Simulation summary

crystal  symmetry  theory  result
C5H6N4O  P21  r²SCAN+rVV10  modulus of rigidity (G) 9.2 GPa; Young's modulus of elasticity 23.9 GPa; lateral contraction ratio ν 0.29; mass density 1.66 g/cm3; bulk modulus (K) 18.1 GPa; AU 1.1
YMg₂  Fd3̄m  r²SCAN  modulus of rigidity (G) 24.3 GPa; Young's modulus of elasticity 61.7 GPa; lateral contraction ratio ν 0.27; mass density 2.92 g/cm3; bulk modulus (K) 44.4 GPa; AU 0.72
ordered Cd₀.₂Zn₀.₈Te  I4̄  r²SCAN  modulus of rigidity (G) 22 GPa; Young's modulus of elasticity 58 GPa
Co₅Pt  R3̄m  r²SCAN  modulus of rigidity (G) 82 GPa; Young's modulus of elasticity 218 GPa
calcium hexafluoroplumbate (CaPbF₆)  Fm3̄m  r²SCAN  modulus of rigidity (G) 22.4 GPa; Young's modulus of elasticity 59.4 GPa; lateral contraction ratio ν 0.33; mass density 3.74 g/cm3; bulk modulus (K) 56.9 GPa; AU 8.9
Y₅AgGa₄  P4/mmm  r²SCAN  modulus of rigidity (G) 35.6 GPa; Young's modulus of elasticity 91.4 GPa; lateral contraction ratio ν 0.28; mass density 6.02 g/cm3; bulk modulus (K) 70.2 GPa; AU 1.1
Ca₃Te₂S  C2/c  r²SCAN+rVV10  modulus of rigidity (G) 31 GPa; Young's modulus of elasticity 76 GPa
TiTaC₂  I4₁/amd  r²SCAN  modulus of rigidity (G) 225 GPa; Young's modulus of elasticity 542 GPa
Ni₂Pd₃  C2/c  r²SCAN  modulus of rigidity (G) 57 GPa
KInAs₂O₇  P1̄  r²SCAN  modulus of rigidity (G) 25.2 GPa; Young's modulus of elasticity 62.0 GPa; lateral contraction ratio ν 0.23; mass density 4.13 g/cm3; bulk modulus (K) 37.9 GPa; AU 0.78
Cs₃NiF₇  P4/mbm  r²SCAN+U  modulus of rigidity (G) 11.2 GPa; Young's modulus of elasticity 29.4 GPa; lateral contraction ratio ν 0.32; mass density 4.61 g/cm3; bulk modulus (K) 26.6 GPa; AU 1.7
NdCo₂Ge₂  I4/mmm  PBEsol  modulus of rigidity (G) 76 GPa; Young's modulus of elasticity 192 GPa
Sr3Ir4Al4  I-43m  r²SCAN  modulus of rigidity (G) 43.4 GPa; Young's modulus of elasticity 114 GPa; lateral contraction ratio ν 0.32; mass density 8.12 g/cm3; bulk modulus (K) 104 GPa; AU 0.00
La₄CuIn₃  P4/mmm  r²SCAN  modulus of rigidity (G) 20.7 GPa; Young's modulus of elasticity 54.5 GPa; lateral contraction ratio ν 0.32; mass density 6.86 g/cm3; bulk modulus (K) 49.7 GPa
Sc₂Pd₄Zn₃  C2/m  r²SCAN  modulus of rigidity (G) 40.4 GPa; Young's modulus of elasticity 110 GPa; lateral contraction ratio ν 0.36; mass density 8.48 g/cm3; bulk modulus (K) 131 GPa; AU 1.9
Ru4ZnSi3  P4/mmm  r²SCAN  modulus of rigidity (G) 121 GPa; Young's modulus of elasticity 314 GPa; lateral contraction ratio ν 0.30; mass density 9.20 g/cm3; bulk modulus (K) 264 GPa; AU 0.13